{"compound": "La2GeBr2", "space_group": "P-3m1", "method": "HSE06+D3(BJ)", "volume of the conventional unit cell (Z = 1) [Å³]": 158.3}
{"compound": "Hg2Ga2Se3Te", "space_group": "R3m", "method": "HSE06+D3(BJ)", "volume of the unit cell (hexagonal axes, 24 atoms) [Å³]": 676.3}
{"compound": "GeSi4C5", "space_group": "I-4m2", "method": "GFN1-xTB (tight binding)", "cell volume [Å³]": 229.2, "number of formula units Z": 2}
{"compound": "neodymium yttrium oxide NdYO3", "space_group": "Pnma", "method": "r²SCAN", "volume of the unit cell [Å³]": 297.4, "number of atoms in the cell": 20, "volume per atom [Å³]": 14.87}
{"compound": "cadmium lead oxide Cd2PbO4", "space_group": "Fd-3m", "method": "LDA", "conventional cell volume [Å³]": 795.3, "number of atoms in the cell": 56}
{"compound": "CuAu-ordered GaAlN2", "method": "LDA", "cell volume V [Å³]": 42.68, "number of atoms in the cell": 4, "volume per atom [Å³]": 10.67}
{"compound": "1T-HfS2", "space_group": "P-3m1", "method": "r²SCAN+rVV10", "volume of the unit cell [Å³]": 67.11, "number of formula units Z": 1, "volume per atom [Å³]": 22.37}
{"compound": "aluminum carbide Al2C", "space_group": "P-3m1", "method": "r²SCAN", "unit cell volume [Å³]": 1019, "number of atoms in the cell": 78}
{"compound": "bismuth gallium nitride BiGaN2", "space_group": "R-3m", "method": "optB88-vdW", "volume of the conventional unit cell (hexagonal axes) [Å³]": 160.1, "number of atoms in the cell": 12}
{"compound": "MgZnTiSnO6", "space_group": "R3", "method": "r²SCAN+D3(BJ)", "unit cell volume (hexagonal axes) [Å³]": 322.3, "number of formula units Z": 3, "volume per atom [Å³]": 10.74}
{"compound": "HgAl2", "space_group": "Fm-3m", "method": "PET-OMat-S (machine-learned potential)", "unit-cell volume (Z = 4) [Å³]": 251.1}
{"compound": "bismuth manganese tin oxide BiMnSnO6", "space_group": "Pc", "method": "r²SCAN+U", "unit cell volume [Å³]": 217.8, "number of formula units Z": 2, "volume per atom [Å³]": 12.10}
{"compound": "molybdenum sulfide Mo2S7", "space_group": "P3", "method": "r²SCAN+rVV10", "conventional cell volume [Å³]": 362.0, "number of formula units Z": 2}
{"compound": "TiAl intermetallic", "space_group": "P2/m", "method": "PBEsol", "unit cell volume (Z = 3) [Å³]": 95.43}
{"compound": "hafnium tantalum niobium carbide Hf2TaNbC4", "space_group": "P4/mmm", "method": "PBEsol", "cell volume [Å³]": 92.30, "number of atoms in the cell": 8}
{"compound": "TiTaGaC", "space_group": "P-3m1", "method": "PBEsol", "unit cell volume [Å³]": 109.5, "number of atoms in the cell": 8}
{"compound": "TiRh3", "space_group": "Pm-3m", "method": "PET-OMat-S (machine-learned potential)", "unit-cell volume [Å³]": 56.92, "number of formula units Z": 1}
{"compound": "magnesium mercury selenide MgHg2Se3", "space_group": "Imm2", "method": "SevenNet-l3i5 (machine-learned potential)", "volume of the conventional unit cell (Z = 2) [Å³]": 356.3}
{"compound": "Sn5PbC4Ge2", "space_group": "P1", "method": "r²SCAN", "cell volume [Å³]": 241.3, "number of formula units Z": 1}
{"compound": "cobalt gold phosphide CoAuP", "space_group": "P4/nmm", "method": "N12", "remark": "doubtful: it relaxed to a cell whose proportions differ from the given one's by over 8%", "cell volume V (6 atoms) [Å³]": 79.57}
{"compound": "vanadium zinc oxide V2ZnO", "space_group": "Cmcm", "method": "HSE06", "unit cell volume [Å³]": 176.4, "number of atoms in the cell": 16}
{"compound": "sodium manganese gallium sulfide Na2MnGaS4", "space_group": "I-4", "method": "r²SCAN", "unit-cell volume [Å³]": 346.4, "number of atoms in the cell": 16}
{"compound": "Cs2Ag2TiS4", "space_group": "C222", "method": "PBEsol", "volume of the unit cell (Z = 2) [Å³]": 481.2}
{"compound": "CdZn4Se3Te2", "space_group": "R3m", "method": "SevenNet-l3i5 (machine-learned potential)", "unit-cell volume (hexagonal axes) [Å³]": 814.8, "number of atoms in the cell": 30}